According to GGA-PBEsol, Hg4Si3GeSe4 [Cm] has a volume of the unit cell (24 atoms) of 543.1 Å³.
At the r2SCAN+rVV10 level, V2SiTe4 [P-1, no. 2] shows a volume of the unit cell of 339.9 Å³, a number of formula units Z of 2 and a volume per atom of 24.28 Å³.
According to r²SCAN, Sc3FeAg [P21/m, no. 11] has a volume of the unit cell (10 atoms) of 204.1 Å³ and a volume per atom of 20.41 Å³.
According to MACE-MPA-0+D3(BJ) (machine-learned potential), In2Ga2B4AsP7 [P1] has a volume of the unit cell (16 atoms) of 264.0 Å³ and a volume per atom of 16.50 Å³.
According to HSE06+D3, BaGeN2 [I-42d] has a volume of the unit cell (16 atoms) of 242.2 Å³.
According to r2SCAN+rVV10, Zr2N2Po [Pnma, no. 62] has a volume of the unit cell (20 atoms) of 377.8 Å³.
According to optB88-vdW, HfZrS2Te2 [P-3m1, no. 164] has a volume of the unit cell of 159.3 Å³, a number of formula units Z of 1 and a volume per atom of 26.54 Å³.
According to HSE, InTi3Ag2 [P4/mmm, no. 123] has a volume of the unit cell of 107.6 Å³ and a number of atoms in the cell of 6.
At the PET-OMat-S (machine-learned potential) level, FePt2Ni [I-4m2, no. 119] shows a volume of the unit cell of 105.9 Å³, a number of formula units Z of 2 and a volume per atom of 13.23 Å³.
At the MACE-MPA-0 (machine-learned potential) level, LaBiSc2O6 [I-42m, no. 121] shows a volume of the unit cell (Z = 2) of 268.9 Å³ and a volume per atom of 13.45 Å³.
According to HSE, A15 Nb3Sn [Pm-3n] has a volume of the unit cell (8 atoms) of 147.7 Å³ and a volume per atom of 18.46 Å³.
According to r²SCAN, ThHg3 [Pm-3m, no. 221] has a volume of the unit cell of 102.4 Å³ and a number of atoms in the cell of 4.
According to HSE03+SOC, BaScO3 [Pm-3m, no. 221] has a volume of the unit cell (5 atoms) of 72.71 Å³ and a volume per atom of 14.54 Å³.
At the r²SCAN level, YTiMnSi2 [I-4m2] shows a volume of the unit cell of 174.2 Å³ and a number of formula units Z of 2.
At the BEEF-vdW level, AgZrZn2 [Amm2] shows a volume of the unit cell (8 atoms) of 143.2 Å³ and a volume per atom of 17.90 Å³.
According to DFT-LDA, Cd2SSe [R3m, no. 160] has a volume of the unit cell (hexagonal axes, 12 atoms) of 307.8 Å³.